Within two-component LDA, unrelaxed, intermetallic Mn₂Fe₅Al (I4/mmm, #139) (vacancy: Fe1) is found to have a positron lifetime with Fe1 missing of 170 ps.